First-principles data

NiPd2Ga8 (C2/m) by DFT-r2SCAN => colour CIELAB (L*) 86, colour CIELAB (a*) -1, colour CIELAB (b*) 3, colour CIELAB (C*) 3
ScTa3C4 (Cmmm) by DFT-r2SCAN => reflectance (450 nm) 36 %, reflectance (550 nm) 29 %, reflectance (633 nm) 31 %, reflectance (650 nm) 33 %
CuInSn2 (R3m) by DFT-r2SCAN => mean Bader charge (Cu) -0.36 e, mean Bader charge (In) 0.25 e, mean Bader charge (Sn) 0.06 e
Si(CN2)2 (Pn-3m) by DFT-r2SCAN (remark: elastically unstable) => density 1.23 g/cm³
Sc2CrAu9 (P4/mmm) by DFT-r2SCAN => density 14.78 g/cm³, mean distance to the nearest neighbour 2.922 Å, lattice constant a 4.171 Å, lattice constant c 12.36 Å, mean distance from the Au site to its 12 nearest neighbours 2.938 Å
Cs3KLi2P2 (Pm), [001]–[010] shear strain: +3.38% by DD-RSH-CAM => theoretical smallest direct gap 2.003 eV
high-temperature GeS2, after r2SCAN+rVV10 structural relaxation by G0W0 from r2SCAN => theoretical band gap 4.1 eV [measured: GeS2 (phase not stated): band gap 3.4 eV]
C12H2AgCl2N4 (P2/c) by r2SCAN+rVV10 => electrons per atom (filled shells, Ag 4d) 9.8, band centre from the Fermi level (filled shells, Ag 4d) -2.22 eV, electrons per atom (filled shells, C 2p) 2.5, band centre from the Fermi level (filled shells, C 2p) -6.09 eV, electrons per atom (filled shells, N 2p) 3.6, band centre from the Fermi level (filled shells, N 2p) -4.88 eV